## HfZn (Pm$\bar{3}$m, cubic)
optB88-vdW results
unit cell volume: 35.18 Å³
number of formula units Z: 1

## ScPd$_{6}$Bi (P4/mmm, tetragonal)
MACE-MPA-0 (machine-learned potential) results
unit cell volume: 136.0 Å³
number of atoms in the cell: 8
volume per atom: 17.00 Å³

## SrNb2S6 (C2/m)
r2SCAN meta-GGA results
unit cell volume (18 atoms): 465.2 Å³

## GaAl2AsSb2 (P3m1)
GGA-PBEsol results
unit cell volume (6 atoms): 160.7 Å³

## TiVO$_{4}$ (Cm, monoclinic)
r²SCAN+U results
unit cell volume (Z = 2): 135.5 Å³

## Tm2Si2O7 (C2/m)
r²SCAN+rVV10 results
unit cell volume: 274.6 Å³
number of atoms in the cell: 22

## GaSi$_{3}$N$_{5}$ (Cm, monoclinic)
r2SCAN meta-GGA results
unit cell volume: 562.1 Å³
number of atoms in the cell: 54

## TiSiC$_{2}$ (P6$_{3}$mc, hexagonal)
r2SCAN meta-GGA results
unit cell volume (16 atoms): 187.4 Å³

## Sc4Se3SCl4 (Fmm2)
HSE06+D3(BJ) results
unit cell volume (Z = 4): 1118 Å³
volume per atom: 23.29 Å³

## 2H β-CuCNS
r2SCAN meta-GGA results
unit cell volume (Z = 2): 135.7 Å³

## La2PO2 (I4/mmm)
PET-OMat-S (machine-learned potential) results
unit cell volume: 209.2 Å³
number of formula units Z: 2

## Pt3RhO5 (P2/m)
r2SCAN meta-GGA results
unit cell volume (18 atoms): 214.6 Å³